DFT results

rhombohedral NaAuI2 (space group R-3m, rhombohedral) / r²SCAN+rVV10 / mean Bader basin volume (Na) 9.9 Å³ / mean Bader basin volume (Au) 42.0 Å³ / mean Bader basin volume (I) 51.3 Å³
orthorhombic Nb12Ga3Ge (space group Pmmm, orthorhombic) / r²SCAN / mean Bader basin volume (Nb) 16.9 Å³ / mean Bader basin volume (Ga) 17.6 Å³ / mean Bader basin volume (Ge) 19.1 Å³
triclinic TlCoFe2Cl8 (space group P-1, triclinic) / r²SCAN+U+rVV10 / mean Bader basin volume (Tl) 32.5 Å³ / mean Bader basin volume (Co) 10.4 Å³ / mean Bader basin volume (Fe) 12.1 Å³ / mean Bader basin volume (Cl) 29.3 Å³
CaNi2Sn2 (space group I4/mmm) / r²SCAN / mean Bader basin volume (Ca) 14.8 Å³ / mean Bader basin volume (Ni) 17.1 Å³ / mean Bader basin volume (Sn) 26.2 Å³
monoclinic La3Rh3Ga8 (space group C2/m, monoclinic) / r²SCAN / mean Bader basin volume (La) 21.2 Å³ / mean Bader basin volume (Rh) 21.4 Å³ / mean Bader basin volume (Ga) 17.7 Å³
monoclinic MnCrBr6 (space group C2/m, monoclinic) / r²SCAN+U+rVV10 / mean Bader basin volume (Mn) 10.8 Å³ / mean Bader basin volume (Cr) 9.9 Å³ / mean Bader basin volume (Br) 33.9 Å³
Na3OsN3 (space group Cmcm) / r²SCAN / mean Bader basin volume (Na) 9.0 Å³ / mean Bader basin volume (Os) 24.1 Å³ / mean Bader basin volume (N) 20.1 Å³
orthorhombic CuNiRhS4 (space group Imma, orthorhombic) / r²SCAN / mean Bader basin volume (Cu) 13.7 Å³ / mean Bader basin volume (Ni) 9.3 Å³ / mean Bader basin volume (Rh) 13.5 Å³ / mean Bader basin volume (S) 19.2 Å³
tetragonal Mg2Pd5As2 (space group P4/mmm, tetragonal) / r²SCAN / mean Bader basin volume (Mg) 6.5 Å³ / mean Bader basin volume (Pd) 19.9 Å³ / mean Bader basin volume (As) 18.7 Å³
tetragonal RuAgP (space group P4/nmm, tetragonal) / r²SCAN / mean Bader basin volume (Ru) 14.7 Å³ / mean Bader basin volume (Ag) 17.7 Å³ / mean Bader basin volume (P) 14.6 Å³
orthorhombic YMnGa4 (space group Cmcm, orthorhombic) / r²SCAN / mean Bader basin volume (Y) 15.9 Å³ / mean Bader basin volume (Mn) 14.3 Å³ / mean Bader basin volume (Ga) 19.3 Å³
orthorhombic Cs2UF6 (space group Immm, orthorhombic) / r²SCAN+U / mean Bader basin volume (Cs) 35.2 Å³ / mean Bader basin volume (U) 16.5 Å³ / mean Bader basin volume (F) 15.8 Å³
tetragonal AgMnOTe (space group P4/nmm, tetragonal) / r²SCAN / mean Bader basin volume (Ag) 21.7 Å³ / mean Bader basin volume (Mn) 11.2 Å³ / mean Bader basin volume (O) 14.3 Å³ / mean Bader basin volume (Te) 32.3 Å³
tetragonal HfRuRh2B (space group P4/mmm, tetragonal) / r²SCAN / mean Bader basin volume (Hf) 12.8 Å³ / mean Bader basin volume (Ru) 16.6 Å³ / mean Bader basin volume (Rh) 16.5 Å³ / mean Bader basin volume (B) 6.0 Å³
monoclinic Ba2YPuS6 (space group P21/c, monoclinic) / r²SCAN+rVV10 / mean Bader basin volume (Ba) 27.1 Å³ / mean Bader basin volume (Y) 14.2 Å³ / mean Bader basin volume (Pu) 17.4 Å³ / mean Bader basin volume (S) 30.8 Å³
monoclinic RaAcAgS3 (space group C2/m, monoclinic) / r²SCAN+rVV10 / mean Bader basin volume (Ag) 23.3 Å³ / mean Bader basin volume (Ra) 30.6 Å³ / mean Bader basin volume (Ac) 24.1 Å³ / mean Bader basin volume (S) 31.1 Å³